Calculated properties

Formula	Space group	Method	Result
Sr$_8$Mg$_2$In	Imm2	r2SCAN	nearest-neighbour Sr–In distance 3.41 Å; nearest-neighbour Sr–Mg distance 3.53 Å
Sr13Ir2	P-1	r2SCAN	nearest-neighbour Sr–Ir distance 2.91 Å; distance between nearest strontium atoms 4.08 Å
SrZn$_2$WN$_4$	I$\bar{4}$2m	r2SCAN	nearest-neighbour W–N distance 1.87 Å; nearest-neighbour Zn–N distance 2.08 Å; nearest-neighbour Sr–N distance 2.52 Å
EuHg$_3$	P6$_3$/mmc	r2SCAN	distance between nearest mercury atoms 3.18 Å; nearest-neighbour Eu–Hg distance 3.29 Å